DFT results

monoclinic CrTiBr₆ (C2/c); r2SCAN+U+rVV10; average spin moment ms per Cr site including the moments it induces 3 μB; average spin moment ms per Ti site including the moments it induces 1 μB
rhombohedral Cs₃Y₂(NH₂)₉ (R3̄c); r2SCAN; r2SCAN band gap without spin-orbit coupling 3.35 eV
trigonal SrRhTeO₆ (P3̄1c); r2SCAN; rms displacement of Sr along c at 298 K 0.077 Å; rms thermal displacement of Sr atoms normal to the c axis at 298 K 0.093 Å; rms displacement of Rh along c at 298 K 0.077 Å; rms thermal displacement of Rh atoms normal to the c axis at 298 K 0.060 Å; rms displacement of Te along c at 298 K 0.077 Å; rms thermal displacement of Te atoms normal to the c axis at 298 K 0.061 Å
orthorhombic MgCdZnHgTe₄ (Pmm2); PBEsol; formation energy -0.41 eV atom⁻¹